## PdSi (Pm-3m), at 3 GPa
PBEsol+DMFT results
electronic heat capacity coefficient γ: 1.582 mJ/(mol K²)

## intermetallic RhCo (I4<sub>1</sub>/amd), (110) slab, 6.4 Å thick film
PBEsol+DMFT results
electronic heat capacity coefficient γ: 42.18 mJ/(mol K²)

## intermetallic Mo<sub>2</sub>Zn (P-3m1)
PBEsol+DMFT results
electronic heat capacity coefficient γ: 2.796 mJ/(mol K²)

## ordered Sc<sub>3</sub>Zr<sub>0.5</sub>Ti<sub>0.5</sub> (Pmm2)
PBEsol+DMFT results
electronic heat capacity coefficient γ: 22.264 mJ/(mol K²)